Calculated properties

Formula & Symmetry & System & Theory & Result \\
\hline
V2MoMn3 & P4/mmm, tetragonal & - & r2SCAN & unscreened plasma frequency 4.54 eV; rms Fermi velocity ⟨v_F²⟩^(1/2) 3.54 ×10⁵ m/s; interconnect figure of merit ρλ 9.34 ×10⁻¹⁶ Ω m²; smallest intraband plasma frequency 4.08 eV; maximum plasma frequency 4.76 eV; resistivity scaling figure of merit ρλ for the best axis 8.56 ×10⁻¹⁶ Ω m² \\
HfNbAu6 & C2/m, monoclinic & - & r2SCAN & orbital-resolved DOS at EF for Hf 5d (eV⁻¹ per Hf atom) 1.07; orbital-resolved DOS at EF for Nb 4d (eV⁻¹ per Nb atom) 1.69; orbital-resolved DOS at EF for Au 5d (eV⁻¹ per Au atom) 0.11 \\
Hf4NbSn3 & I4/mcm, tetragonal & - & r2SCAN & absorptive part ε2 of the interband dielectric function averaged from 800 to 2500 nm 31 \\
alpha-Al2O3 & - & Mg-Y pair (Mg_{Al}–Y_{Al}) & PBE0 & charge-state transition level (2+/1+) referenced to the VBM 0.48 eV; charge-state transition level (1+/0) referenced to the VBM 0.78 eV; charge-state transition level (0/1-) referenced to the VBM 1.47 eV \\
Rb2CdCl2Br2 & I4/mmm, tetragonal & - & PBEsol & arithmetic mean of the Voigt and Reuss shear moduli 7.74 GPa; VRH-averaged elastic modulus E 20.54 GPa; elastic stiffness constant C11 39.85 GPa; elastic stiffness constant C12 9.30 GPa; elastic stiffness constant C13 11.19 GPa \\
half-Heusler ThPtSn & - & - & HSE06 with spin–orbit coupling & thermoelectric power of the undoped crystal at 600 K -13 uV/K; thermoelectric power of the undoped crystal at 900 K -15 uV/K \\
LaCu3Ru4O12(110) surface & Im-3, cubic & terminated by half a layer of O, with O beneath & r2SCAN & workfunction 4.80 eV \\
La8RhIr4 & R-3m, rhombohedral & - & r2SCAN & formation enthalpy -0.70 eV/atom \\
Mg2NiO3(10-1) surface & C2/m, monoclinic & Mg2NiO3-terminated, with Mg2NiO3 beneath, from the bulk band edges & r2SCAN+U & surface EA 1.02 eV \\
Li4CuGa2AsS8 & P-42m & - & an optimally tuned hybrid (PBE-based) & tuned amount of Fock exchange in the short range 31.1 %; WF spread Ω for the orbital used to tune the hybrid 2.89 Å² \\
BiI2Br & C2/m, monoclinic & temperature: 300 K & r2SCAN+rVV10 & κ_lat 0.49 W/(m·K); lattice thermal conductivity κ_pure of isotopically pure material 0.49 W/(m·K); κL at 100 nm grain size 0.42 W/(m·K); lattice heat diffusivity 0.49 mm²/s; isochoric volumetric heat capacity 1.00 MJ/(m³ K); heat-capacity-weighted mean anharmonic linewidth relative to frequency (%) 4.6 \\
ordered Ba0.5Sr0.5Sb2 & Pm, monoclinic & - & r2SCAN+rVV10 & L* value 72; CIE a* 0.00; CIELAB b* -5; CIELAB chroma C* 5 \\